Computed values

Crystal & Case & Functional & Remark & Result \\
\hline
non-crystalline O$_{0.6364}$Zr$_{0.1818}$Al$_{0.1818}$ & Si substituting for O, mean over sites & HSE & this method failed its lab check; a learned potential made the glass & effective correlation energy U (charge +1) -0.84 eV; effective correlation energy U (charge -1) -0.32 eV \\
amorphous Sc2O3 & Nb on Sc's site, mean over sites & HSE & this method failed its lab check; a learned potential made the glass & effective correlation energy U (charge +1) 0.62 eV; effective correlation energy U (charge 0) 0.43 eV \\
hydrogenated amorphous silicon, with 10% H & H vacancy, mean over sites & HSE & this method failed its lab check in oxides; a learned potential made the glass & effective correlation energy U (charge 0) 0.15 eV \\